First-principles data

When VSiO3 in R-3, no. 148 is calculated with r2SCAN+U, the density is 4.61 g/cm³.